Q: What does hybrid DFT (HSE06) give for rutile SnO2?
A: The relative energy vs. the Pbcn polymorph is -19.22 meV per atom.